At the r²SCAN level, the (011̄8) surface plane of smithsonite (ZnCO₃) (terminated by O over ZnCO, from the bulk band edges) shows a VBM depth below vacuum of 7.21 eV. At the r²SCAN level, an InLiP₂O₇(100) slab [P2₁] (terminated by O over O, from the bulk band edges) shows a VBM depth below vacuum of 7.92 eV. At the r2SCAN+U level, a VMnBiO₅(010) slab [P1̄] (terminated by O over V, from the bulk band edges) shows a VBM depth below vacuum of 7.02 eV. According to r²SCAN, a CuYOTe(101) slab [P4/nmm] (terminated by Te over CuO, from the bulk band edges) has a VBM depth below vacuum of 4.81 eV. At the HSE level, a Ni₆Ba₈N₇(111̄) slab [C2/c] (terminated by a half layer of Ba over BaNi and N, from the bulk band edges) shows a VBM depth below vacuum of 2.83 eV. At the HSE level, a Cs₂S₂O₆(101̄0) slab [P6₃mc] (terminated by Cs (out of CsS₂) over O, 2 O, 2 S (out of CsS₂) and 2 O, from the bulk band edges) shows a VBM depth below vacuum of 6.50 eV. At the r2SCAN+rVV10 level, the (110) surface of Pb3SnTe4 [Pm-3m] (ending in half a plane of Pb2Te2 over PbSnTe2, from the bulk band edges) shows a VBM depth below vacuum of 3.95 eV. At the r2SCAN+rVV10 level, a Ba₅SiO₄Br₆(110) slab [C2/c] (terminated by a half layer of Br over Br and Ba, from the bulk band edges) shows a VBM depth below vacuum of 6.17 eV. At the GGA-PBEsol level, a beta-OsP₄(001) slab (11.7 Å slab) shows a VBM depth below vacuum of 5.07 eV. At the r2SCAN+rVV10 level, a Sc₂GeTe₄(201̄) slab [C2/m] (terminated by Te over Sc, from the bulk band edges) shows a VBM depth below vacuum of 4.94 eV. At the r²SCAN level, an Y₅Si₃N₉(110) slab [Cmce] shows a VBM depth below vacuum of 4.62 eV. At the r²SCAN level, the (001) surface of Na2Pd(NO3)4 [P21/c] (ending in half a plane of O over O, N, O, half a plane of O and Na, from the bulk band edges) shows a VBM depth below vacuum of 7.41 eV. At the HSE level, the (100) surface of NiNb2O6 [Pbcn] (ending in half a plane of Ni over O, from the bulk band edges) shows a VBM depth below vacuum of 6.57 eV. At the HSE level, the (10-1) surface of Ge(SO3)2 [P21/c] (ending in O over O and O, from the bulk band edges) shows a VBM depth below vacuum of 9.23 eV. According to r²SCAN, a La₅Si₃O₁₃(101̄0) slab [P6₃/m] (terminated by 2 O over SiO, from the bulk band edges) has a VBM depth below vacuum of 3.83 eV. At the HSE level, a pyroxene ZnCaGe₂O₆(110) slab (terminated by O over ZnO, from the bulk band edges) shows a VBM depth below vacuum of 8.48 eV. At the r2SCAN+rVV10 level, a C₆H₈CdI₂N₄(201) slab [C2/c] (terminated by H over H (out of NH), C, C, a half layer of I, C, N (out of NH), H and N, from the bulk band edges) shows a VBM depth below vacuum of 5.60 eV. At the HSE level, a Ge₄SeS₃(001) slab [P1̄] (terminated by 2 Ge over 2 S, from the bulk band edges) shows a VBM depth below vacuum of 5.06 eV. At the r²SCAN level, an α-CaZn₂P₂O₈(100) slab (terminated by 3 O over ZnO, from the bulk band edges) shows a VBM depth below vacuum of 8.00 eV. According to r2SCAN+U, a CrBaF₄(101) slab [I4/mcm] (terminated by F over Cr, from the bulk band edges) has a VBM depth below vacuum of 5.30 eV. At the r²SCAN level, a TiZrSr₂O₆(001) slab [I4/m] (terminated by ZrTiO₄ over Sr₂O₂, from the bulk band edges) shows a VBM depth below vacuum of 5.98 eV. At the r2SCAN+rVV10 level, a ZnY₂Se₄(100) slab [Fd3̄m] (terminated by a half layer of Zn over Y₂Se₄, from the bulk band edges) shows a VBM depth below vacuum of 5.80 eV. At the HSE level, a TiZrCa₂Ge₂O₁₀(101̄) slab [P1̄] (terminated by O over Ti, from the bulk band edges) shows a VBM depth below vacuum of 7.89 eV. According to r2SCAN+rVV10, a Sb₃AsS₆(010) slab [Pmc2₁] (terminated by S over Sb, S, S and Sb, from the bulk band edges) has a VBM depth below vacuum of 5.92 eV.